Simulation summary

| Formula | Symmetry | System | Method | Result |
|---|---|---|---|---|
| CaScAu4 | P4/mmm | (101) surface, 13.3 Å film | r²SCAN | γ_surf 1.18 J m⁻² |
| TiGeMoO6 | P-31c | - | r2SCAN+U | dE_g/dP -1.2 meV/GPa; calculated derivative of the band gap with respect to ln V 0.27 eV; calculated volume deformation potential of the minimum direct band gap 0.27 eV; volume dependence of the magnetic moment, ∂ln m/∂ln V 0.44; bulk modulus under hydrostatic loading 235 GPa |
| NaIn(SeO4)2 | C2/m | - | r2SCAN+rVV10 | cell volume per atom 13.7 Å³/atom |
| Ni5Ga6 | Immm | (001) surface plane, 11.9 Å thin film | HSE | calculated bandgap energy 0.00 eV |